vanadium oxydifluoride (P1, No. 1) / HSE06 / calculated band gap: 2.37 eV
La8SiBi3Te4 (R-3m, No. 166) / r2SCAN+rVV10 / permittivity at 633 nm (ε1): 8.4 / permittivity at 633 nm (ε2): 6.9
Sn3Rh4NiSr2 (P-4m2, No. 115) / r2SCAN / quadrupole coupling size (Ni): 4.17 MHz / highest NQR line (Ni): 2.09 MHz
Ga7Zr3 (C2/m, No. 12) / v2-sregTM / density of states within about 0.2 eV of the Fermi level: 0.377 states/eV per atom
cubic Ta(111)/tetragonal BaMoO4(001) / r2SCAN+rVV10 with HSE06 band edges (remark: this method failed a lab check: a barrier's change between two metals on one substrate) / electron barrier: 0.741 eV / hole barrier: 4.78 eV
hexagonal Ta4AlC3(0001)/tetragonal Ag2ZnSnS4(001) interface / r2SCAN+rVV10 (remark: this method failed a lab check: work of separation) / work of separation: 3.33 J/m²
ordered Sr2.5Ca0.5AlO4F (Fmm2, No. 42), Cr_Al defect / r2SCAN with HSE06 band edges / zero phonon line (hole capture at charge 0): 3.27 eV / relaxation energy (hole capture at charge 0): 1.44 eV / mean phonon energy (hole capture at charge 0): 69 meV / lower bound on the Huang Rhys factor (hole capture at charge 0): 20.9 / classical barrier to nonradiative capture (hole capture at charge 0): 0.58 eV / emission peak if radiative (hole capture at charge 0): 1.82 eV
AlGaMgS4 (Imma, No. 74) / r2SCAN / bulk modulus: 88 GPa
Fe3Sr4O10 (P-1, No. 2) / HSE06 / calculated least direct gap: 0.90 eV
Al11RuLa (C2/m, No. 12) / r2SCAN / states at the Fermi level per eV per atom of its element (La 5d): 0.54 / states at the Fermi level per eV per atom of its element (La 4f): 0.16 / states at the Fermi level per eV per atom of its element (Ru 4d): 0.55 / states at the Fermi level per eV per atom of its element (Al 3p): 0.22
LiY2CuSe4 (Pmn21) / r2SCAN / calculated least direct gap: 1.90 eV
SrMgLiSi2 (P42/mmc) / PET-OMat-S (machine-learned potential) / energy of formation: -0.35 eV/atom
Ag3Cu2Y3 (P-62m, No. 189) / r2SCAN / shear modulus: 25.7 GPa / Young's modulus: 69.3 GPa / Poisson ratio: 0.35 / density: 7.07 g/cm³ / hydrostatic bulk modulus: 74.9 GPa / universal anisotropy index: 0.09
Sc5In4 (P63/mcm) / r2SCAN / Curie temperature: 44 K / mean field temperature: 61 K / Curie Weiss temperature: 61 K / magnon bandwidth: 103 meV
Ga4Au3Sr2Ge (P-4m2, No. 115) / r2SCAN / electrons per atom (filled shells, Ge 4s): 1.5 / band centre from the Fermi level (filled shells, Ge 4s): -8.25 eV / electrons per atom (filled shells, Ge 4p): 2.9 / band centre from the Fermi level (filled shells, Ge 4p): -3.47 eV
manganese phosphorus trisulfide (R-3, No. 148), temp. 300 K / r2SCAN+rVV10 / lattice thermal conductivity within one 100 nm grain (a): 4.1 W/(m K) / lattice thermal conductivity within one 100 nm grain (b): 4.1 W/(m K) / lattice thermal conductivity within one 100 nm grain (c): 0.79 W/(m K)
RbCe2S6 (Immm) / r2SCAN+rVV10 / energy of formation: -1.73 eV/atom
CuMg2(AsO4)2 (P-1), at 600 K / r2SCAN / cubic forces at classical thermal displacements percent of harmonic: 23 / four phonon percent of heat carrying phonons scattering: 11 / tunnelling percent of conductivity: 11
GaIn5Pd6 (Cmmm, No. 65) / r2SCAN / energy of formation: -0.56 eV/atom
ordered Hf0.5Ti0.5CoB3 (C2/m, No. 12) / HISS / calculated band gap: 0.00 eV
Mo5Ge3 (I4/mcm) / r2SCAN / elastic constant (C11): 391 GPa / elastic constant (C12): 180 GPa / elastic constant (C13): 143 GPa / elastic constant (C33): 371 GPa / elastic constant (C44): 92.9 GPa / elastic constant (C66): 118 GPa
RbI2 (I4/mmm, No. 139) / HSE06 / calculated band gap: 2.04 eV
In2Au4ScLa (R-3m, No. 166) / r2SCAN / elastic constant (C11): 144 GPa / elastic constant (C12): 77.6 GPa / elastic constant (C13): 74.5 GPa / elastic constant (C33): 95.5 GPa / elastic constant (C44): 21.9 GPa / elastic constant (C14): -12.1 GPa
Cu2La (P6/mmm, No. 191) / r2SCAN / mean phonon frequency (La): 86 cm-1 / mean phonon frequency (Cu): 126 cm-1
zirconium disulfide (R-3m, No. 166), ε_biax = -1.5% in the (0001) plane / r2SCAN+D3(BJ) / energy relative to the unstrained cell: 5.623 meV/atom / mean in-plane stress, positive in tension: -2.582 GPa
Cu2CdSnTe3.6Se0.4 (I-42m, No. 121), randomly mixed alloy / r2SCAN+rVV10 / mixing energy: 4.5 meV/atom / interaction parameter: 0.100 eV per shared site / density: 6.05 g/cm³ / volume above Vegard's law: 0.0 %
Ga2MnV (P4/mmm, No. 123) / r2SCAN / plasma frequency: 4.35 eV / rms Fermi velocity: 4.55 ×10⁵ m/s / resistivity times mean free path: 12.7 ×10⁻¹⁶ Ω m² / spin polarisation of current: 22 %
Sr2Au7Sn (P-4m2) / r2SCAN / resistivity times mean free path along worst axis: 36.1 ×10⁻¹⁶ Ω m²
RuErCa2O6 (P2_1/c, No. 14) / r2SCAN / nearest neighbours (Ru–O): 1.95 Å / nearest neighbours (Er–O): 2.19 Å / nearest neighbours (Ca–O): 2.33 Å
Pt5Rh5W2 (C2/m, No. 12) / r2SCAN / field gradient Vzz (W): 4.70 ×10²¹ V/m²
a-Si–N–O (36.4 at.% Si, 18.2 at.% N and 45.5 at.% O), C_i defect / HSE06 (remark: this method failed its lab check in oxides; a learned potential made the glass; HSE06 spreads holes too much in silica) / standard deviation over sites of the transition level above valence band (+2/+1): 0.61 eV / standard deviation over sites of the transition level above valence band (+1/0): 0.85 eV / standard deviation over sites of the transition level above valence band (0/-1): 0.59 eV / standard deviation over sites of the transition level above valence band (-1/-2): 0.58 eV / standard deviation over sites of the transition level above valence band (+2/0): 0.59 eV
MoAl (P4/nmm) / r2SCAN / quadrupole coupling size (Al): 6.48 MHz / highest NQR line (Al): 1.94 MHz